## Rb2AuCd in R3m, rhombohedral
r2SCAN+rVV10 results
cell volume (hexagonal axes, 12 atoms): 551.2 Å³
volume per atom: 45.93 Å³

## La3AlO6 in R-3, rhombohedral
HSE06 results
cell volume (hexagonal axes, 60 atoms): 914.4 Å³
volume per atom: 15.24 Å³

## Fe3Ge in Pm-3m
PBEsol results
cell volume: 45.99 Å³
number of formula units Z: 1
volume per atom: 11.50 Å³

## La2RhCuC in P4/mmm, tetragonal
HSE06 results
cell volume: 108.6 Å³
number of atoms in the cell: 5

## TlPtF6 in R-3, rhombohedral
r²SCAN results
cell volume (hexagonal axes, 24 atoms): 316.3 Å³
volume per atom: 13.18 Å³

## GaAlP2 in R3m, rhombohedral
LDA results
cell volume (hexagonal axes): 243.9 Å³
number of formula units Z: 3
volume per atom: 20.33 Å³

## Au2Sn in P4/nmm, tetragonal
r²SCAN results
cell volume: 123.3 Å³
number of atoms in the cell: 6

## Ba3Cu2Fe2O5Se2 in I4/mmm, tetragonal
r²SCAN results
cell volume: 461.2 Å³
number of formula units Z: 2
volume per atom: 16.47 Å³

## AgFeF4 in Pmna, orthorhombic
r2SCAN+U results
cell volume (Z = 2): 162.2 Å³

## Sr3Y2Mo3O6N6 in Ia-3, cubic
r²SCAN results
cell volume: 2442 Å³
number of formula units Z: 8

## Ba2ScTiS6 in R-3m, rhombohedral
r²SCAN results
cell volume (hexagonal axes): 1438 Å³
number of formula units Z: 6
volume per atom: 23.96 Å³

## HgMg5S3Se3 in P3m1, trigonal
PBE0 results
cell volume: 299.1 Å³
number of atoms in the cell: 12

## PbSn2 in P2, monoclinic
PBE+D3 results
cell volume (12 atoms): 361.8 Å³
volume per atom: 30.15 Å³

## NaBiTi2O6 in I4mm, tetragonal
r²SCAN results
cell volume (20 atoms): 252.6 Å³

## Ce2N2S in P-3m1, trigonal
PBEsol results
cell volume (Z = 1): 86.17 Å³

## ZrTiMo in I4mm, tetragonal
PBEsol results
cell volume (6 atoms): 106.4 Å³

## rocksalt InN in Fm-3m, cubic
PBEsol results
cell volume (8 atoms): 100.5 Å³

## Na2LiFeF6 in Fm-3m, cubic
r2SCAN+U results
cell volume: 462.4 Å³
number of atoms in the cell: 40

## Co2NiSi6 in I4/mmm, tetragonal
PBE results
cell volume (Z = 2): 232.6 Å³
volume per atom: 12.92 Å³

## Rh2NiAl3 in P2/m, monoclinic
PET-OMat-S (machine-learned potential) results
cell volume (Z = 1): 78.66 Å³
volume per atom: 13.11 Å³

## W2CuGaAl4 in P4_2/mcm, tetragonal
r²SCAN results
cell volume: 229.3 Å³
number of formula units Z: 2

## AgMnF4 in Pbcn, orthorhombic
PBE+U results
cell volume (Z = 4): 350.9 Å³

## Tb4PdGa12 in Im-3m, cubic
r²SCAN results
cell volume: 631.0 Å³
number of atoms in the cell: 34
volume per atom: 18.56 Å³

## Ti4WRu3 in P4/mmm
PBEsol results
cell volume: 115.9 Å³
number of formula units Z: 1